Calculated properties

PdRh$_2$Se$_4$ in C2/m
functional: DFT-r2SCAN
hull distance: 46 meV/atom
cohesion energy: 4.02 eV per atom
N(E$_F$): 0.52 per eV per atom
γ$_{bare}$: 8.54 mJ/(mol K²)
density ρ: 7.73 g/cm^3

ZrNbSe$_4$ in I$\bar{4}$m2, -1.5% [001] uniaxial strain
functional: PBEsol+DMFT
Sommerfeld coefficient γ: 6.066 mJ/(mol K²)

Sc3SeS2 in P-3m1
functional: first-order quasi-harmonic phonons in HSE06 (with r2SCAN's k-mesh correction)
orientationally averaged CLTE at room temperature calculated with HSE06: 14.6 ppm/K
average linear CTE (300–1000 K, HSE06): 15.6 ppm/K
thermodynamic Grüneisen parameter at room temperature calculated with the HSE06 hybrid functional: 2.08
rate of pressure rise with temperature at constant volume (HSE06, 300 K): 4.34 MPa/K
Reuss bound on the bulk modulus at room temperature calculated with the HSE06 hybrid functional: 95.6 GPa
heat capacity at constant pressure at 300 K by HSE06: 142.8 J/(mol K)

Sc$_5$Sn$_2$ in C2/c
functional: DFT-r2SCAN
hull distance: 121 meV/atom
cohesion energy: 4.27 eV per atom
N(E$_F$): 0.82 per eV per atom
γ$_{bare}$: 13.51 mJ/(mol K²)
density ρ: 4.70 g/cm^3
SOC-corrected formation energy: -0.459 eV per atom

L12 PtPd$_3$
functional: PBEsol+DMFT
Sommerfeld coefficient γ: 17.280 mJ/(mol K²)

Ca$_2$PdNiAs$_4$ in Pm
functional: PBEsol+DMFT
Sommerfeld coefficient γ: 8.152 mJ/(mol K²)

amorphous Hf52Ba32Al16 oxide
functional: r2SCAN+rVV10
remark: a learned potential made the glass
vibrational entropy at room temperature: 2.77 k_B per atom
zero-point energy per atom: 63.4 meV/atom

V$_2$Au$_3$ in P4/nmm
functional: DFT-r2SCAN
hull distance: 33 meV/atom
cohesion energy: 4.05 eV per atom
N(E$_F$): 0.50 per eV per atom
γ$_{bare}$: 5.85 mJ/(mol K²)
density ρ: 14 g/cm^3
SOC-corrected formation energy: -0.153 eV per atom